{"compound": "amorphous W72Y15N13", "method": "DFT (r2SCAN)", "remark": "a learned potential made the glass; the alloy has partly unmixed", "harmonic heat capacity (100 K) [J/(g K)]": 0.108, "harmonic heat capacity (150 K) [J/(g K)]": 0.132, "harmonic heat capacity (200 K) [J/(g K)]": 0.144, "harmonic heat capacity (250 K) [J/(g K)]": 0.151, "harmonic heat capacity (300 K) [J/(g K)]": 0.156, "harmonic heat capacity (400 K) [J/(g K)]": 0.161}
{"compound": "amorphous Fe₆₀Ge₄₀", "method": "DFT (r2SCAN)", "remark": "a learned potential made the glass; some cells are partly ordered", "harmonic heat capacity (500 K) [J/(g K)]": 0.389, "harmonic heat capacity (600 K) [J/(g K)]": 0.392}
{"compound": "amorphous SiO₂–P₂O₅ (96.9 mol% SiO₂, 3.1 mol% P₂O₅)", "method": "r2SCAN+rVV10", "remark": "a learned potential made the glass", "harmonic heat capacity (100 K) [J/(g K)]": 0.259, "harmonic heat capacity (150 K) [J/(g K)]": 0.407, "harmonic heat capacity (200 K) [J/(g K)]": 0.533, "harmonic heat capacity (250 K) [J/(g K)]": 0.640, "harmonic heat capacity (300 K) [J/(g K)]": 0.731, "harmonic heat capacity (400 K) [J/(g K)]": 0.871}
{"compound": "amorphous Ge₂₀Te₃₀Se₂₅S₂₅ (at.%)", "method": "r2SCAN+rVV10", "remark": "a learned potential made the glass", "harmonic heat capacity (500 K) [J/(g K)]": 0.302, "harmonic heat capacity (600 K) [J/(g K)]": 0.304}
{"compound": "amorphous (MgO)₀.₃₂₈(ZnO)₀.₃₂₈(Ga₂O₃)₀.₁₃(HfO₂)₀.₂₁₅", "method": "r2SCAN+rVV10", "remark": "a learned potential made the glass", "harmonic heat capacity (500 K) [J/(g K)]": 0.533, "harmonic heat capacity (600 K) [J/(g K)]": 0.550}
{"compound": "amorphous (HfO₂)₀.₈₅₇(Lu₂O₃)₀.₁₄₃", "method": "r2SCAN+rVV10", "remark": "a learned potential made the glass", "harmonic heat capacity (100 K) [J/(g K)]": 0.117, "harmonic heat capacity (150 K) [J/(g K)]": 0.171, "harmonic heat capacity (200 K) [J/(g K)]": 0.212, "harmonic heat capacity (250 K) [J/(g K)]": 0.244, "harmonic heat capacity (300 K) [J/(g K)]": 0.266, "harmonic heat capacity (400 K) [J/(g K)]": 0.295}
{"compound": "amorphous Co₈₇Zr₁₃ (at.%)", "method": "DFT (r2SCAN)", "remark": "a learned potential made the glass; some cells are partly ordered", "harmonic heat capacity (100 K) [J/(g K)]": 0.231, "harmonic heat capacity (150 K) [J/(g K)]": 0.302, "harmonic heat capacity (200 K) [J/(g K)]": 0.337, "harmonic heat capacity (250 K) [J/(g K)]": 0.356, "harmonic heat capacity (300 K) [J/(g K)]": 0.367, "harmonic heat capacity (400 K) [J/(g K)]": 0.379}
{"compound": "amorphous Fe₆₅Zr₂₀Co₉Si₆ (at.%)", "method": "DFT (r2SCAN)", "remark": "a learned potential made the glass", "harmonic heat capacity (100 K) [J/(g K)]": 0.233, "harmonic heat capacity (150 K) [J/(g K)]": 0.306, "harmonic heat capacity (200 K) [J/(g K)]": 0.343, "harmonic heat capacity (250 K) [J/(g K)]": 0.363, "harmonic heat capacity (300 K) [J/(g K)]": 0.375, "harmonic heat capacity (400 K) [J/(g K)]": 0.388}
{"compound": "amorphous Co₈₆Hf₁₄ (at.%)", "method": "DFT (r2SCAN)", "remark": "a learned potential made the glass", "harmonic heat capacity (500 K) [J/(g K)]": 0.321, "harmonic heat capacity (600 K) [J/(g K)]": 0.324}
{"compound": "amorphous As42Sb6Se52", "method": "r2SCAN+rVV10", "remark": "a learned potential made the glass", "harmonic heat capacity (500 K) [J/(g K)]": 0.307, "harmonic heat capacity (600 K) [J/(g K)]": 0.308}
{"compound": "amorphous N52Si48 at 2.982 g/cm³", "method": "r2SCAN+rVV10", "remark": "a learned potential made the glass", "harmonic heat capacity (500 K) [J/(g K)]": 0.947, "harmonic heat capacity (600 K) [J/(g K)]": 1.01}
{"compound": "amorphous Fe67P18Si10B5", "method": "DFT (r2SCAN)", "remark": "a learned potential made the glass", "harmonic heat capacity (500 K) [J/(g K)]": 0.513, "harmonic heat capacity (600 K) [J/(g K)]": 0.520}
{"compound": "amorphous Si₀.₇₈Al₀.₂₂O₀.₅₂N₀.₉₂", "method": "r2SCAN+rVV10", "remark": "a learned potential made the glass", "harmonic heat capacity (500 K) [J/(g K)]": 0.969, "harmonic heat capacity (600 K) [J/(g K)]": 1.04}
{"compound": "amorphous Co71B15Hf14", "method": "DFT (r2SCAN)", "remark": "a learned potential made the glass", "harmonic heat capacity (500 K) [J/(g K)]": 0.347, "harmonic heat capacity (600 K) [J/(g K)]": 0.352}
{"compound": "amorphous (Ta₂O₅)₀.₆₁₃(HfO₂)₀.₃₁₉(La₂O₃)₀.₀₆₇", "method": "r2SCAN+rVV10", "remark": "a learned potential made the glass", "harmonic heat capacity (500 K) [J/(g K)]": 0.342, "harmonic heat capacity (600 K) [J/(g K)]": 0.354}
{"compound": "amorphous Al65Ta35 oxide", "method": "r2SCAN+rVV10", "remark": "a learned potential made the glass", "harmonic heat capacity (500 K) [J/(g K)]": 0.547, "harmonic heat capacity (600 K) [J/(g K)]": 0.573}